Computed values

| Formula | Symmetry | Functional | Remark | S_undoped(600 K) [μV K⁻¹] | S_undoped(900 K) [μV K⁻¹] |
|---|---|---|---|---|---|
| MgCd2ZnO4 | Imma | r²SCAN with spin–orbit coupling | The undoped crystal's own electrons and holes change the coefficient by 10 μV/K or more up to 10¹⁸ per cm³ at 900 K, and the second set's often at heavier doping and lower temperature too. Those values hang on the gap, and on giving electrons and holes the same relaxation time. r2SCAN usually makes a gap too narrow. HSE06 gives these bands a gap of 1.92 eV | -482 | -299 |